Compound  Symmetry  Method  Result
CoCuGa2  Fm-3m  PET-OMat-S (machine-learned potential)  unit-cell volume 204.7 Å³; number of formula units Z 4
NbSi4CGe4  R3m  MACE-MPA-0 (machine-learned potential)  unit cell volume (hexagonal axes) 579.7 Å³; number of atoms in the cell 30; volume per atom 19.32 Å³
Rb2PtTe2  Immm  PET-MAD-S 1.6 (machine-learned potential)  volume of the conventional unit cell 353.7 Å³; number of atoms in the cell 10
PdGa2F8  C2/m  rev-vdW-DF2  unit cell volume (Z = 2) 265.8 Å³; volume per atom 12.08 Å³
V4N  Pm-3m  MS-PBEl  cell volume V (5 atoms) 60.35 Å³; volume per atom 12.07 Å³
NaAlNH  P6_3mc  DFT (LDA)  volume of the conventional unit cell (8 atoms) 87.79 Å³; volume per atom 10.97 Å³
SrGaTaO5  C2/c  DFT (r2SCAN)  unit-cell volume (Z = 4) 436.5 Å³; volume per atom 13.64 Å³
HfTa3Si2  Fmm2  mBEEF  cell volume V (24 atoms) 386.3 Å³
Li2ZrTeO6  R3  DFT (r2SCAN)  volume of the conventional unit cell (hexagonal axes, Z = 3) 321.3 Å³
In3P2As  Imm2  DFT (r2SCAN)  unit-cell volume (Z = 2) 319.5 Å³
Na2CuAsS4  I-42m  DFT (r2SCAN)  cell volume V (Z = 2) 363.3 Å³; volume per atom 22.71 Å³
AlN  F-43m  DFT (r2SCAN)  unit cell volume 83.29 Å³; number of atoms in the cell 8
LaAgTe  P4/nmm  DFT (r2SCAN)  cell volume V (Z = 2) 178.4 Å³; volume per atom 29.73 Å³
orthorhombic barium orthosilicate  -  DFT (r2SCAN)  unit cell volume (28 atoms) 447.7 Å³; volume per atom 15.99 Å³
Hf2Fe2Cu  C2/c  r2SCAN+rVV10  unit cell volume (Z = 4) 297.2 Å³
SnGeO2  P4/nmm  rev-vdW-DF2  unit-cell volume 128.3 Å³; number of formula units Z 2
CaBi2S4  R-3m  HSE06+D3  conventional cell volume (hexagonal axes, 21 atoms) 505.9 Å³
copper  Fm-3m  GFN1-xTB (tight binding)  unit cell volume 55.96 Å³; number of atoms in the cell 4
NaCl-type thorium monophosphide  -  DFT (r2SCAN)  unit cell volume 202.2 Å³; number of formula units Z 4
KNb6S8  P-3  DFT (r2SCAN)  volume of the unit cell 276.8 Å³; number of formula units Z 1
BeGeP2  Pmc2_1  DFT (r2SCAN)  volume of the unit cell 140.1 Å³; number of atoms in the cell 8; volume per atom 17.51 Å³
C22Cl14  C2/m  rVV10  unit-cell volume 1261 Å³; number of atoms in the cell 72
ordered Mg0.5Zn0.5SiSb1.5P0.5  P1  DFT (r2SCAN)  unit cell volume (8 atoms) 210.3 Å³
Zr2PbO3  P-6m2  PW91  cell volume 98.09 Å³; number of atoms in the cell 6
ordered W0.5Mo0.5S2  Pmmn  CHGNet 0.3.0+D3(BJ) (machine-learned potential)  unit-cell volume 211.3 Å³; number of atoms in the cell 12
LiMgCr4Se8  F-43m  DFT (r2SCAN)  conventional cell volume 1202 Å³; number of atoms in the cell 56
HfTi2C2  P3m1  DFT (r2SCAN)  cell volume 133.3 Å³; number of atoms in the cell 10
alpha-NaMnO2  C2/m  PET-OMat-S (machine-learned potential)  conventional cell volume (8 atoms) 90.66 Å³
HfGeO4  Cmmm  DFT (r2SCAN)  volume of the conventional unit cell 131.4 Å³; number of formula units Z 2; volume per atom 10.95 Å³
zinc pyroarsenate  P-1  MACE-MPA-0 (machine-learned potential)  cell volume V (22 atoms) 277.6 Å³; volume per atom 12.62 Å³
Pb2ZnO3  P-3m1  PBEsol+D3(BJ)  unit cell volume (6 atoms) 84.70 Å³
K3PS4  I-43m  DFT-PBEsol  cell volume V (16 atoms) 428.8 Å³